DFT results

La2SiO5 (P21/c), interstitial O | r²SCAN with HSE06 band edges | zero-phonon line for hole capture in charge state -1 3.16 eV | lattice reorganization energy λ (h⁺ capture, initial q = -1) 2.43 eV | ⟨ħω⟩ (h⁺ capture, initial q = -1) 34 meV | S (Huang–Rhys, lower bound) for h⁺ capture at q = -1 71.9 | classical hole capture barrier from the configuration coordinate diagram (initial charge -1) 0.06 eV
LiRu2Ga3 (Cmmm) | DFT (r2SCAN) | plasma frequency 4.43 eV | RMS Fermi velocity 5.63 ×10⁵ m/s | product of resistivity and mean free path 15.6 ×10⁻¹⁶ Ω m² | minimum plasma frequency 3.64 eV | largest intraband plasma frequency 4.78 eV | resistivity scaling figure of merit ρλ for the best axis 13.2 ×10⁻¹⁶ Ω m²
tetragonal Cu4 Ga3 La2 Rh1 (#115) | DFT (r2SCAN) | plasma frequency 4.47 eV | RMS Fermi velocity 4.88 ×10⁵ m/s | product of resistivity and mean free path 12.8 ×10⁻¹⁶ Ω m² | minimum plasma frequency 3.09 eV | largest intraband plasma frequency 5.03 eV | resistivity scaling figure of merit ρλ for the best axis 10.3 ×10⁻¹⁶ Ω m²
monoclinic Bi3 Sb1 Se2 Y6 (#12) | r²SCAN+rVV10 | E_form -1.5 eV per atom
monoclinic Ba1 La3 Lu1 O13 Si3 (#4) | DFT (r2SCAN) | magnetic moment 0.0 μB/atom
cubic Ca3 Ge1 O5 (#215), biaxially strained by -1.5% in the (001) plane | rigid-ion Morse (force field) | average volume per atom 15 Å³/atom
orthorhombic Cs1 Si8 Y6 (#71) | DFT (r2SCAN) | incompressibility 57 GPa
BaZr2F11 (Ibam) | DFT (r2SCAN) (remark: has imaginary modes; without LO-TO splitting) | highest optical phonon frequency at Γ 590 cm-1
triclinic Cu3 K7 O8 (#2) | DFT (r2SCAN) | n(K 3p) per atom summed over filled states 5.9 | occupied K 3p band center relative to the valence band maximum -12.83 eV | n(Cu 3d) per atom summed over filled states 9.0 | occupied Cu 3d band center relative to the valence band maximum -3.07 eV | n(O 2p) per atom summed over filled states 5.1 | occupied O 2p band center relative to the valence band maximum -1.87 eV
YCoTeO6 (P-31c) | r²SCAN+U | optical dielectric constant 4.29 | vibrational part of the static dielectric constant 7.60 | refractive index 2.07 | optical anisotropy Δn 0.202 | sub-bandgap reflectance 0.121 | clamped-ion polarisability 13.3 Å³ per formula unit
Hf3Si2(110) on a SnSb2Te4(0001) substrate | r²SCAN+rVV10 (remark: this method failed a lab check: work of separation) | ideal work of separation (W_sep) 2.83 J/m^2
rhombohedral Ho1 Te2 Tl1(0001) surface (#166), another termination | r²SCAN+rVV10 (remark: may be polar) | surface formation energy 0.7 J/m^2
rhombohedral Ag2 Al1 Pd1 Sc4 (#166) | DFT (r2SCAN) | electronic density of states at the Fermi level N(EF) 0.73 per eV per atom
C15H12CoN6O3 (P-1) | hybrid DFT (HSE06) | calculated smallest direct gap 3.13 eV
NiIr3 (I4/mmm) | DFT (r2SCAN) | elastic modulus c11 493 GPa | elastic modulus c12 245 GPa | elastic modulus c13 242 GPa | elastic modulus c33 524 GPa | elastic modulus c44 215 GPa | elastic modulus c66 210 GPa
monoclinic Ag1 Br3 Cs1 K1 (#11) | r²SCAN+rVV10 | E_form -1.5 eV per atom
tetragonal Al1 Ca1 Mg1 Sn2 (#119) | DFT (PBEsol) | calculated energy band gap 0.0 eV
MgZnSnO4 (Imma), holes | r²SCAN + spin-orbit coupling | Seebeck coefficient at room temperature and a carrier concentration of 1e+18 cm⁻³ 713 μV/K | Seebeck coefficient at room temperature and a carrier concentration of 1e+19 cm⁻³ 515 μV/K | Seebeck coefficient at room temperature and a carrier concentration of 1e+20 cm⁻³ 319 μV/K | Seebeck coefficient at room temperature and a carrier concentration of 1e+21 cm⁻³ 149 μV/K
Ge–As–Se–S glass (50 at.% Ge, 17 at.% As, 24 at.% Se and 9 at.% S) | r²SCAN+rVV10 (remark: a learned potential made the glass; this method failed its lab check; its conductivities tend to be low) | thermal conductivity (Allen-Feldman, 100 K) 0.198 W/mK | thermal conductivity (Allen-Feldman, 150 K) 0.215 W/mK | thermal conductivity (Allen-Feldman, 200 K) 0.223 W/mK | thermal conductivity (Allen-Feldman, 250 K) 0.226 W/mK | thermal conductivity (Allen-Feldman, 400 K) 0.230 W/mK | thermal conductivity (Allen-Feldman, 500 K) 0.231 W/mK
orthorhombic K1 Nb1 O6 Rh1 Sr1 (#43), double counting: following, bands: pbesol, kelvin: 600 | PBEsol+DMFT at 600 K | minimum of the magnetic-ion character at the VBM and at the CBM (DMFT, 0 if gapless or if the gap is set by a wide band) 0.00 %
monoclinic Ca1 Ir1 La2 O6 (#14) | DFT (r2SCAN) | formation energy relative to the convex hull 15 meV/atom | cohesive energy 6.21 eV per atom | crystallographic density Dx 7.32 g/cm³ | heat of formation with spin-orbit effects included -2.812 eV per atom | E_coh with spin-orbit coupling 6.13 eV per atom
monoclinic Al4 As3 In1 N1 P1 (#8) | DFT (r2SCAN) (remark: without LO-TO splitting) | highest optical phonon frequency at Γ 698 cm-1
monoclinic Ga1 Pd8 Te2 (#12) | DFT (r2SCAN) | ρλ figure of merit along the worst transport axis 23.4 ×10⁻¹⁶ Ω m²
hexagonal Co(10-11) on a PtGe(001) substrate | r²SCAN+rVV10 | ideal work of separation (W_sep) 3.08 J/m^2 | shortest interatomic distance across the interface 2.31 Å | CPD 0.243 eV